orthorhombic Al₂Co₂Ta (space group Fmmm) / PBEsol+DMFT / electronic heat capacity coefficient γ 42.075 mJ/(mol K²)
hexagonal VInSe₂ (space group P6̄m2) / PBEsol+DMFT / electronic heat capacity coefficient γ 5.708 mJ/(mol K²)
orthorhombic IrMn (space group Cmmm) / PBEsol+DMFT (remark: not the ground state) / electronic heat capacity coefficient γ 18.568 mJ/(mol K²)
monoclinic CoZr₂S₄ (space group Cm) / PBEsol+DMFT / electronic heat capacity coefficient γ 16.793 mJ/(mol K²)